First-principles data

Formula; Symmetry; Case; Theory; Remark; Result; observed
monoclinic CaBiS2Br; C2/m; Cl_S (4-fold site), 1 of 12 replaced; r2SCAN+D3(BJ)-ATM; doubtful: it includes the strain energy of another functional's geometry; energy of substitution 0.2 eV; -
orthorhombic CaB2C6; Fmm2; -; r2SCAN+rVV10; -; K0 141 GPa; -
monoclinic TlGaO2Cl2; C2/c; -; r2SCAN+D3(BJ); -; "maximum phonon frequency at Γ (simulation cell) 687.7 cm^-1; formation energy referenced to the Pmmn phases of TlOCl and GaOCl 16.25 meV/atom"; -
tetragonal Mo5B2P; I4/mcm; (101)-oriented surface, Mo-terminated, with P beneath; DFT-r2SCAN; -; workfunction 3.9 eV; -
monoclinic Cd2Si2AsP3; C2; H_i, growth conditions giving the lowest defect formation energy; r2SCAN with HSE06 band edges; -; "ΔEf(q = +1) with the Fermi energy at the VBM 0.54 eV; ΔEf(q = -1) with the Fermi energy at the VBM 3.00 eV"; -
triclinic LaNbO3(TeO3); P-1; -; DFT-r2SCAN; -; "strongest infrared line wavenumber 479 cm^-1; intensity of the strongest IR band 1497 km/mol; summed IR intensity ΣI_IR 10140 km/mol; highest polar LO phonon frequency 946 cm^-1"; -
cubic MnVFeSi; F-43m; 1/1 superlattice; DFT (LDA); not the ground state; atomic volume 11 Å³/atom; -
hexagonal gallium(II) sulfide; -; -; DFT-PBE; -; ΔEf -0.7 eV per atom; formation enthalpy = -1.08 eV/atom (298 K)
Ca2ZnN2; I4/mmm; C on N's site; DFT-HSE06; -; "(0/1+) CTL above the VBM 0.38 eV; (0/1+) CTL below the CBM 1.27 eV; (1-/0) CTL above the VBM 0.97 eV; (1-/0) CTL below the CBM 0.68 eV"; -
P6/mmm YSi2(10-11) on P21/m ZrSe3(001); -; -; r2SCAN+rVV10 with HSE06 band edges; this method failed a lab check: a barrier's change between two metals on one substrate; "n-type barrier height 0.06 eV; p-type barrier height 0.88 eV"; -
P21/c HfO2(11-1) on P-4m2 CdZnTe2(100) [zincblende (110)]; -; -; r2SCAN+rVV10; -; "work of separation (WoS) 0.41 J m⁻²; shortest nearest-neighbor distance across the interface 1.95 angstrom; interfacial dipole 0.04 eV"; -
Na2UO2Cl4; C2/m; -; r2SCAN+rVV10 shifted to the HSE06 gap; -; "RI at 589 nm (vibration direction 20° from a) 1.60; n (E ∥ b, λ = 589 nm) 1.63; principal index of refraction at λ = 589 nm with vibration direction 36° from c 1.66"; -
rhombohedral LaNi2RhGa4; R-3m; -; DFT-r2SCAN; -; "ε2^inter(0.5 eV) 38; ε2^inter(0.75 eV) 51; ε2^inter(1 eV) 41; ε2^inter(1.25 eV) 26; ε2^inter(1.5 eV) 18; ε2^inter(2 eV) 16"; -
In2CrBr8; C2/m; -; r2SCAN+U+rVV10; -; "energy above the convex hull 79 meV/atom; ρ 4.28 g/cc"; -
La3Fe2; C2/m; -; DFT-r2SCAN; -; "electron occupation of the 5d subshell per lanthanum atom 2.4; normalized first moment of the occupied La 5d projected density of states about EF -1.38 eV; electron occupation of the 4f subshell per lanthanum atom 0.1; normalized first moment of the occupied La 4f projected density of states about EF -1.05 eV; electron occupation of the 3d subshell per iron atom 6.7; normalized first moment of the occupied Fe 3d projected density of states about EF -2.44 eV"; -
LaRhZn3; P21/m; -; DFT-r2SCAN; -; "R at λ = 450 nm 52 %; R at λ = 550 nm 55 %; R at λ = 633 nm 56 %; R at λ = 650 nm 57 %"; -
ZrSe1.5S1.5; P21/m; statistically disordered mixed crystal; DFT-HSE06; -; theoretical band-gap energy 1.6 eV; -
orthorhombic YCuSnS3; Ama2; -; r2SCAN shifted to the HSE06 gap; -; "na(589 nm) 3.03; n (E ∥ b, λ = 589 nm) 3.12; refractive index at 589 nm for light polarized along c 3.06"; -
Mn2PtCu8; C2/m; -; PET-OMat-S (machine-learned potential); not the ground state; lowest optical phonon frequency at Γ (imaginary shown as negative) 94.42 cm^-1; -
monoclinic In3GaSe2S2; Cm; under 1.5 GPa; HLE16; -; theoretical minimum direct band gap 1.835 eV; -
orthorhombic TaMoTe4; Pmn21; -; r2SCAN+rVV10; -; density of states at the Fermi energy 0.38 per eV per atom; -
orthorhombic CaZn3S4; Amm2; -; DFT-r2SCAN; without LO-TO splitting; highest phonon wavenumber at q = 0 (without LO–TO splitting) 344 cm^-1; -
monoclinic Co3Ag2Cu; C2/m; at the lattice parameters of Co3Ag2Al; PET-OMat-S (machine-learned potential); without LO-TO splitting; highest phonon wavenumber at q = 0 (without LO–TO splitting) 230 cm^-1; -
orthorhombic CaCuScTe2Se; Cmcm; -; DFT-r2SCAN; -; "a-axis hole effective mass 0.29 m0; hole effective mass along [010] 0.66 m0; hole effective mass along c 0.92 m0"; -